Computed values

crystal	symmetry	method	mean atomic volume [Å³ per atom]
N1 O2 Pb1 Ta1	P4/mmm	PBEsol	13.2